{"formula": "monoclinic AgZnGaTe₃", "sg": "Cm, no. 8", "xc": "DFT-HSE06", "volume of the conventional unit cell [Å³]": 363.7, "number of formula units Z": 2, "volume per atom [Å³]": 30.30}
{"formula": "hexagonal CaLaPt₈B₂", "sg": "P6/mmm, no. 191", "xc": "DFT-r2SCAN", "unit cell volume [Å³]": 196.7, "number of atoms in the cell": 12}